YXeBr3 [I4_132, cubic] by r2SCAN+rVV10 => magnetic moment per formula unit 0.00 μB
CuAlGe2Si4As4 [C222, orthorhombic] by HSE06 => magnetic moment per formula unit 0.00 μB
Sr6Mn5O16 [Cmce, orthorhombic] by r2SCAN+U => magnetic moment per formula unit 0.00 μB
LuBi2O4I [P4/mmm, tetragonal] by PBE => magnetic moment per formula unit 0.00 μB
CaCuNiTe3 [Cmcm, orthorhombic] by r²SCAN => magnetic moment per formula unit 0.00 μB
PbCr4Se8 [R-3m, rhombohedral] by r2SCAN+rVV10 => magnetic moment per formula unit 10.50 μB
MgB2H2 [P-3m1, trigonal] by PBE => magnetic moment per formula unit 0.00 μB
Cu2ZnI4 [Cmcm, orthorhombic] by r2SCAN+rVV10 => magnetic moment per formula unit 0.00 μB